Simulation summary

When CaZrTeO₆ (P312, #149) is calculated with PET-MAD-S 1.6 (machine-learned potential), the softest optical mode frequency at q = 0 (negative if unstable) is 98.61 cm⁻¹, the mean phonon thermal conductivity κ_ph at a temperature of 300 K is 6.828 W m⁻¹ K⁻¹, the lattice thermal conductivity perpendicular to the c axis at 300 K is 8.202 W m⁻¹ K⁻¹, the κ_L along the c axis at 300 K is 4.081 W m⁻¹ K⁻¹ and the directionally averaged lattice thermal conductivity at 300 K without isotope scattering is 6.948 W m⁻¹ K⁻¹.
When Sn2SeTe (R-3m) is calculated with r²SCAN, the softest optical mode frequency at q = 0 (negative if unstable) is -53.50 cm⁻¹.
We ran PBEsol on MgHg₂SeTe₂ (P3m1, #156) and found that its softest optical mode frequency at q = 0 (negative if unstable) is 20.73 cm⁻¹, its mean phonon thermal conductivity κ_ph at a temperature of 300 K is 1.145 W m⁻¹ K⁻¹, its lattice thermal conductivity perpendicular to the c axis at 300 K is 1.262 W m⁻¹ K⁻¹, its κ_L along the c axis at 300 K is 0.911 W m⁻¹ K⁻¹ and its directionally averaged lattice thermal conductivity at 300 K without isotope scattering is 1.149 W m⁻¹ K⁻¹.
We ran PBEsol on intermetallic ZrTaRu (I4mm, #107) and found that its softest optical mode frequency at q = 0 (negative if unstable) is 148.8 cm⁻¹, its ab-plane electron-phonon resistivity at 300 K is 7.040 μΩ-cm, its phonon-limited resistivity along the c axis at 300 K is 15.13 μΩ-cm, its total EPC strength λ is 0.180 and its electron mean free path at 300 K is 17.75 nm.
When MoSi (P213) (on the lattice of VSi) is calculated with r²SCAN, the softest optical mode frequency at q = 0 (negative if unstable) is 142.3 cm⁻¹.
When CaInGe (P63/mmc) is calculated with HISS, the softest optical mode frequency at q = 0 (negative if unstable) is -85.87 cm⁻¹.
We ran r²SCAN on CaYIr2Ga (Imm2) (+4.5% shear strain between [001] and [100]) and found that its softest optical mode frequency at q = 0 (negative if unstable) is 86.65 cm⁻¹.
When RePt5 (Cmmm) is calculated with r²SCAN, the softest optical mode frequency at q = 0 (negative if unstable) is 92.12 cm⁻¹.
We ran PET-MAD-S 1.6 (machine-learned potential) on In₅Al₂As₄P₃ (R3m, #160) (+4.5% shear deformation between [11̄00] and [0001]) and found that its softest optical mode frequency at q = 0 (negative if unstable) is 28.04 cm⁻¹.
When Zr₂CB (P4mm, #99) is calculated with SevenNet-l3i5 (machine-learned potential), the softest optical mode frequency at q = 0 (negative if unstable) is 74.21 cm⁻¹.
When Pd5InGe (P4/mmm) is calculated with PBEsol, the softest optical mode frequency at q = 0 (negative if unstable) is 91.17 cm⁻¹, the ab-plane electron-phonon resistivity at 300 K is 8.173 μΩ-cm, the phonon-limited resistivity along the c axis at 300 K is 6.892 μΩ-cm, the total EPC strength λ is 0.168 and the electron mean free path at 300 K is 19.69 nm.
We ran PBEsol on Ag2Rh5 (I4/mmm) (+2% uniaxial strain along [001]) and found that its softest optical mode frequency at q = 0 (negative if unstable) is 65.22 cm⁻¹.
When YZrF6 (Fm-3m) (+1.5% uniaxial strain along [110]) is calculated with r²SCAN, the softest optical mode frequency at q = 0 (negative if unstable) is 49.74 cm⁻¹.
We ran PET-OMat-S (machine-learned potential) on intermetallic Au₄AgSn₃ (Pmm2, #25) and found that its softest optical mode frequency at q = 0 (negative if unstable) is 26.75 cm⁻¹.
When LiCu3SSe (P3m1) is calculated with PBEsol (remark: doubtful: two programs disagree under PBEsol), the softest optical mode frequency at q = 0 (negative if unstable) is -78.62 cm⁻¹.
We ran r²SCAN on H4SnNBr3 (R3) and found that its softest optical mode frequency at q = 0 (negative if unstable) is 38.14 cm⁻¹.